First-principles data

formula	space group	functional	remark	M_tot per f.u. [μ_B]
Hf5CoRh4	P4/mmm	DFT (r2SCAN)	-	0.00
Li3YN2	Ia-3	DFT (r2SCAN)	-	0.00
Mn2TlAsSe	I4mm	r²SCAN+rVV10	-	0.00
BaMoV2O8	P-3m1	hybrid DFT (HSE06)	another spin order may be lower	2.00
Ge2ReO6	P-31m	r²SCANh	-	0.00
MnAl2O4 spinel	-	DFT (PBE)	in its own antiferromagnetic order	0.00
NaVFeF7	Cmcm	DFT (r2SCAN)	-	0.00
BaSrBiTaO6	P21	hybrid DFT (HSE06)	-	0.00
SrGaGeH	P3m1	DFT (PBE)	-	0.00
BaPb2I6	P-62m	r²SCAN+rVV10	-	0.00
MnFe2Co3	P4/mmm	DFT (r2SCAN)	-	14.01
Li2CaNpCl8	P-1	r²SCAN+U	-	3.0
TiF2	P42/mnm	r²SCAN+U	-	0.00
YTiOs	P4/nmm	DFT (PBE)	-	0.00
Co5CuAl4	P4/mmm	r²SCAN+rVV10	another spin order may be lower	1.65
Fe3Co2Pt	P-3m1	DFT (PBEsol)	another spin order may be lower	12.38
V2O2Se	I41md	WC	another spin order may be lower	2.45
CoMnO3(OH)	Pmn21	DFT (r2SCAN)	-	0.00
Sc5Co4Ni4Si2	I41/a	DFT (r2SCAN)	-	3.65
ThB4O8	C2/c	hybrid DFT (HSE06)	-	0.00
MnRh3Al4	P4/mmm	DFT (r2SCAN)	another spin order may be lower	2.45
Rh5As4P	P4/mmm	r²SCAN+rVV10	-	0.00
Sr2YMn2AlO7	Ima2	r²SCAN+U	-	0.00
CuHg2InSe4	Cm	hybrid DFT (HSE06)	-	0.00
Co2PtB	Cmcm	DFT (r2SCAN)	-	2.99
cubic perovskite BaIrO3	-	rVV10	-	0.00
Cs2RbMnF5	P4/mbm	DFT (r2SCAN)	another spin order may be lower	5.00
Ba2CaWO6	I4/m	DFT (r2SCAN)	-	0.00
TcMnAs	Pnma	DFT (r2SCAN)	-	0.00
RhAg2	I4/mmm	HSEsol	another spin order may be lower	1.07
MnPd7	Fm-3m	DFT (r2SCAN)	-	6.45
EuHgSnS4	Pnn2	PBE+U	another spin order may be lower	7.0